{"compound": "orthorhombic B4TiW3", "space_group": "Pmm2", "method": "r²SCAN", "shear modulus [GPa]": 225, "E [GPa]": 549, "Poisson's ratio ν": 0.22, "ρ [g cm⁻³]": 13, "hydrostatic bulk modulus [GPa]": 326, "elastic anisotropy (universal index)": 0.11}
{"compound": "FePd5S", "space_group": "P4/mmm", "method": "r²SCAN", "shear modulus [GPa]": 52.1, "E [GPa]": 141, "Poisson's ratio ν": 0.36, "ρ [g cm⁻³]": 9.83, "hydrostatic bulk modulus [GPa]": 163, "elastic anisotropy (universal index)": 0.41}